Simulation summary

Formula & Symmetry & Theory & Result \\
\hline
ordered Sn$_{0.5}$Ge$_{0.5}$C$_{7}$ & Imm2 & PBE & unit cell volume 251.6 Å³; number of atoms in the cell 32 \\
NbTaCN & Pm & MACE-MPA-0 (machine-learned potential) & unit cell volume (Z = 2) 90.34 Å³ \\
spinel V$_{2}$MnO$_{4}$ & - & PBE & unit cell volume (Z = 8) 609.3 Å³; volume per atom 10.88 Å³ \\
GaCuLaCa & F-43m & HSEsol & unit cell volume 387.1 Å³; number of formula units Z 4 \\
YTe3 & Cmcm & r²SCAN+rVV10 & unit cell volume (16 atoms) 479.8 Å³; volume per atom 29.99 Å³ \\
TiVGe$_{2}$ & Cmmm & vdW-DF-C09 & unit cell volume 120.0 Å³; number of atoms in the cell 8; volume per atom 15.00 Å³ \\
NiSi2 & Fm-3m & PBE & unit cell volume 161.2 Å³; number of atoms in the cell 12; volume per atom 13.43 Å³ \\
Al$_{5}$P$_{2}$As$_{3}$ & I-4m2 & PBEsol & unit cell volume 438.1 Å³; number of formula units Z 2; volume per atom 21.90 Å³ \\
ZnGa2SnAs4 & I-42m & r²SCAN+rVV10 & unit cell volume (16 atoms) 379.4 Å³; volume per atom 23.71 Å³ \\
ScCaNaF$_{6}$ & P3 & PBEsol & unit cell volume (Z = 1) 100.2 Å³ \\
GaZnCa & P6$_{3}$/mmc & PET-OMAD-S (machine-learned potential) & unit cell volume 122.2 Å³; number of formula units Z 2 \\
TiMn2Rh & P4mm & r2SCAN & unit cell volume 117.8 Å³; number of formula units Z 2 \\
antiperovskite Ni$_{3}$MgC & - & vdW-DF2 & unit cell volume 59.45 Å³; number of atoms in the cell 5 \\
Ba3Sr3Ca & P63/m & PBEsol & unit cell volume (Z = 2) 737.9 Å³; volume per atom 52.71 Å³ \\
Ta2NbSi & Ama2 & PBEsol & unit cell volume 260.4 Å³; number of formula units Z 4 \\
Ni$_{3}$PtSi$_{4}$ & R3 & PET-OMat-S (machine-learned potential) & unit cell volume (hexagonal axes, 24 atoms) 295.9 Å³ \\
Al$_{7}$Cd$_{16}$Ag$_{8}$SbS$_{32}$ & I-42m & HSEsol & unit cell volume 2941 Å³; number of formula units Z 2 \\
BeZnLi$_{4}$O$_{4}$ & C2 & r2SCAN & unit cell volume (Z = 2) 181.0 Å³ \\
LiS & P-1 & PBEsol & unit cell volume (4 atoms) 68.96 Å³ \\
GaSc$_{4}$YN$_{6}$ & C2 & SevenNet-l3i5 (machine-learned potential) & unit cell volume 285.5 Å³; number of formula units Z 2; volume per atom 11.90 Å³ \\
Pt$_{2}$Ni$_{3}$PdFeMn & Amm2 & PBE & unit cell volume (Z = 2) 211.6 Å³ \\
diplatinum silicide & Fm-3m & PBEsol & unit cell volume 183.1 Å³; number of formula units Z 4 \\
PtCo$_{4}$W & F-43m & PBEsol & unit cell volume 278.0 Å³; number of atoms in the cell 24; volume per atom 11.59 Å³ \\
Ga$_{2}$In$_{2}$SbAs$_{3}$ & P4mm & r²SCAN+SOC & unit cell volume (8 atoms) 183.7 Å³ \\
ZnCdS$_{2}$ & I-42d & LDA & unit cell volume 335.0 Å³; number of formula units Z 4; volume per atom 20.94 Å³ \\
NiCuF$_{8}$ & P2/c & r2SCAN & unit cell volume 221.4 Å³; number of atoms in the cell 20 \\
Cu$_{5}$Ge$_{2}$ & Cmcm & r2SCAN & unit cell volume (28 atoms) 370.4 Å³ \\
Ru$_{5}$Mo$_{2}$W & Fmm2 & r2SCAN & unit cell volume 458.2 Å³; number of atoms in the cell 32 \\
ZnCd$_{3}$Se$_{3}$Te & Cm & r²SCAN0 & unit cell volume 454.5 Å³; number of formula units Z 2 \\
RuNi$_{3}$V$_{4}$Zr$_{4}$ & Amm2 & r2SCAN & unit cell volume (Z = 2) 373.0 Å³ \\
K2CeF6 & P-62m & r2SCAN & unit cell volume (Z = 1) 136.4 Å³ \\
KBiZr2Se6 & P4/mmm & MACE-MPA-0 (machine-learned potential) & unit cell volume (10 atoms) 286.7 Å³ \\